PaAcS₄ in #123; r2SCAN+rVV10; number of electrons in occupied 3p states per S atom: 4.4; occupied S 3p band centre relative to the VBM: -2.62 eV
In(101) deposited on TiO₂(110) (P4₂/mnm); r2SCAN+rVV10 with HSE06 band edges (remark: this method failed a lab check: a barrier's change between two metals on one substrate); electron barrier height: 0.419 eV; hole barrier height: 2.96 eV
Zn₂Zr₃ in #136; r2SCAN meta-GGA; zirconium 4d density of states at the Fermi energy per eV per zirconium atom: 1.32; zinc 3d density of states at the Fermi energy per eV per zinc atom: 0.029
yttrium disulfide in #12, at 600 K; r2SCAN meta-GGA; phononic part of the thermal conductivity for heat flow along the crystallographic a axis: 4.4 W/mK; b-axis lattice thermal conductivity: 3.5 W/mK; κL along c: 3.8 W/mK
barium iridium trioxide in #15, (110) facet, half a plane of Ba₂Ir₂ termination above O; r2SCAN meta-GGA; surface energy γ̄ (mean of top and bottom surfaces): 0.84 J/m2; average tensile surface stress (τ11 + τ22)/2: 0.1 N/m
InAgZr₂ in #123; DFT (PBEsol); bulk modulus B: 111 GPa
MoO₅Te in #14; HSE06 hybrid DFT; calculated minimum direct band gap: 3.96 eV; calculated band gap including spin-orbit coupling: 3.89 eV; calculated spin-orbit-corrected direct band-gap energy: 3.94 eV
C14 TiCr2 in P63/mmc, (10-11) surface, ending in Cr over TiCr and, on the other side, ending in TiCr over Ti; r2SCAN meta-GGA; surface energy γ̄ (mean of top and bottom surfaces): 3.25 J/m2; average tensile surface stress (τ11 + τ22)/2: 2.8 N/m